First-principles data

We ran r2SCAN and r2SCAN+rVV10 on molybdenum disulfide (space group P-6m2) (remark: signs depend on the cell's orientation) and found that its Pockels coefficient r22 is 0.09 pm/V.
When LiAgS (space group F-43m) is calculated with GGA-PBEsol, the c44 is 23.88 GPa, the Poisson's ratio ν_H in the Hill approximation is 0.337, the longitudinal acoustic velocity (polycrystalline average) is 4.398 km/s, the isotropic aggregate V_S is 2.182 km/s and the Debye temperature derived from elastic moduli is 283.1 K.
When Pd3Te2Se2 (space group C2/m) is calculated with r²SCAN, the DOS at the Fermi level is 0.46 per eV per atom.
When NaErF4 (space group I41/amd) is calculated with r2SCAN, of the electrons alone, at long wavelengths, the refractive index n is 1.476 and the birefringence magnitude is 0.022. Experimentally, NaErF4 (hexagonal, P-6) has a refractive index of 1.482 (in the basal plane).
When LiB13C2 (space group Imma) is calculated with r²SCAN, the E_hull is 0.0 meV/atom, the atomization energy per atom is 6.28 eV per atom and the calculated density is 2.32 g/cm³.
We ran r²SCAN on V4Ga3Al2 (space group C2/m) and found that its stiffness coefficient c44 is 111 GPa, its stiffness coefficient c55 is 65.4 GPa, its stiffness coefficient c66 is 131 GPa, its stiffness coefficient c15 is -16.2 GPa, its stiffness coefficient c25 is -14.1 GPa and its stiffness coefficient c35 is 0.6 GPa.
When thorium disilicide(110) surface (space group I41/amd) is calculated with r²SCAN, the work function Φ is 3.72 eV.
We ran r²SCAN on YIr2Ga2 (space group P4/nmm) and found that its calculated density is 11.34 g/cm³, its energy above the convex hull of competing phases is 5 meV/atom, its atomization energy per atom is 5.62 eV per atom and its D(E_F) is 0.40 per eV per atom.
We ran HSE06 on Sn migration by the interstitial mechanism in SiC (3C, charge +2) (remark: The final single points moved r2SCAN's barrier by +0.29 eV, so it depends on the k-points, or on which electronic state a run finds; In r2SCAN another form that isn't compact lies up to 0.3 eV below the one that the barrier counts from; At the lowest form or the saddle a carrier is only weakly bound, and spreads over much of the supercell; At the highest saddle the closed shell isn't the lowest electronic state; r2SCAN's value in the smaller cell, where this and the later corrections are taken, differs from the larger cell's by 0.20 eV; this method missed its lab check) and found that its migration energy for three-dimensional diffusion is 4.15 eV.
When Mg4Pd2PtAu (space group R-3m) is calculated with r²SCAN, the mean imaginary part of the interband dielectric function from 800 to 2500 nm is 23.
We ran r²SCAN on SrPt2Ga2 (space group I4/mmm) and found that its number of 5d electrons per platinum atom in filled states is 9.0, its centroid of the occupied Pt 5d PDOS (E_F = 0) is -3.77 eV, its number of 4s electrons per gallium atom in filled states is 1.3, its centroid of the occupied Ga 4s PDOS (E_F = 0) is -6.91 eV, its number of 4p electrons per gallium atom in filled states is 2.4 and its centroid of the occupied Ga 4p PDOS (E_F = 0) is -3.31 eV.
When As2S2Se (space group R3m) is calculated with LDA, the ΔH_f is -0.20 eV per atom.